Q: What does r2SCAN+rVV10 give for RbScPuCl₆ (rubidium scandium plutonium chloride) (P3̄1c)?
A: The μ_Sc is 0.21 Bohr magnetons and the μ_Pu is 5.25 Bohr magnetons.

Task: estimate the HSE06 result for ZnGeO₃ (zinc metagermanate) (Amm2).
Answer: lowest q = 0 optical phonon frequency ν_opt (minus sign if imaginary) 66.29 cm⁻¹

Q: What does r2SCAN give for Pt₂Na₂P₂SO₇ (Cm) (remark: doubtful)?
A: The harmonic mean of the directional hole effective masses is 4.153 m₀.

Q: What does r2SCAN with HSE06 band edges give for a Ni dopant on a Nb site (NiNb) in CuNbO₃ (copper niobium oxide) (C2/m) (4h position, fractional coordinates 0, 0.2, 0.5)?
A: The number of unpaired electrons per defect of charge -2 is 1 and the number of unpaired electrons per defect of charge -3 is 2.